First-principles data

r2SCAN meta-GGA predicts that hexagonal CaZrNi2As2 (space group P6_3/mmc, no. 194) has an E_form of -0.96 eV/atom.